First-principles data

HSE06+D3 run on C14H24Ge2 (C2/m), under 1 GPa pressure finished: calculated band gap = 5.61 eV
r²SCAN+rVV10 run on C11H7Br2N5O6 (P-1) finished: nearest neighbours (C–C) = 1.38 Å, nearest neighbours (C–Br) = 1.89 Å
r²SCAN+rVV10 run on AsSe2 (C2), (11-2) face finished: surface energy = 0.37 J/m²
r²SCAN shifted to the HSE06 gap run on CaTm2S4 (Pnma) finished: refractive index at long wavelengths = 2.35, electronic permittivity = 5.54, refractive index at 589 nm = 2.48, birefringence at long wavelengths = 0.077, birefringence at 589 nm = 0.097, onset of direct absorption at 1 per μm = 3.27 eV
BEEF-vdW run on Sc6Al2O (Fm-3m) finished: net magnetic moment = 0.00 μB per atom
vdW-DF3-opt1 run on Ta2Nb2CN (P-3m1) finished: formation energy = -0.83 eV per atom
r²SCAN+SOC run on HoTe3 (holmium tritelluride) (Cmcm) (remark: The undoped crystal's own electrons and holes change the coefficient by 10 μV/K or more up to 10²¹ per cm³ at 300 K, up to 10²¹ at 600 K and up to 10²¹ at 900 K, and the second set's often at heavier doping and lower temperature too. Those values, of which some even have their sign reversed, hang on the overlap, and on giving electrons and holes the same relaxation time. r2SCAN can close a real gap) finished: undoped conductivity over relaxation time (c, 300 K) = 1100 ×10¹⁸ per Ω m s, undoped conductivity over relaxation time (c, 600 K) = 1100 ×10¹⁸ per Ω m s, undoped conductivity over relaxation time (c, 900 K) = 1100 ×10¹⁸ per Ω m s
DFT-r2SCAN run on Cu2ZnGeTeS3 (Cm) finished: highest phonon frequency = 364 cm-1, highest longitudinal phonon frequency at gamma = 364 cm-1, mean phonon frequency = 186 cm-1, Debye temperature of the mean phonon frequency = 356 K, widest phonon gap = 30 cm-1, zero point energy = 34.5 meV/atom
PET-OMat-S (machine-learned potential) run on TaMoIr4Co2 (C2), superlattice period 2 + 2 finished: formation energy = -0.39 eV per atom
DFT-r2SCAN run on MgHf2Os (Fm-3m) finished: density = 12.85 g/cm³, energy above competing phases = 106 meV/atom, cohesive energy = 5.92 eV/atom, states at Fermi level = 0.42 per eV per atom
DFT-r2SCAN run on SrCuAg (I-4m2) finished: interband ε2 (3 eV) = 5.1, interband ε2 (5 eV) = 2.5
r²SCAN+rVV10 run on amorphous Si41Ca30Al29 oxynitride with 29% N (remark: a learned potential made the glass) finished: density = 2.878 g/cm³, Young's modulus = 113.401 GPa, mean coordination of the cations = 4.653, mean bond length = 2.006 Å, formation energy = -2.617 eV/atom
r²SCAN with HSE06 band edges run on chalcopyrite BeSiN2 (I-42d), interstitial H, in the growth that favours it most finished: formation energy with Fermi level in mid gap = 1.98 eV
DFT-HSE06 run on C11b molybdenum digermanide, -2.4% axial strain in the [100] direction finished: lowest optical phonon at the zone centre (negative if imaginary) = 198.1 cm⁻¹
r²SCAN with HSE06 band edges run on orthorhombic calcium tin oxide, F_O center, Wyckoff 4c, x = 0.46, y = 0.25, z = 0.6, in the chemical potential limit that most favors the defect finished: formation energy with Fermi level at valence band top (charge +1) = -2.41 eV, formation energy with Fermi level at valence band top (charge 0) = 1.76 eV
r²SCAN with HSE06 band edges run on kyanite-type Al2GeO5 finished: p type limit above valence band = 1.90 eV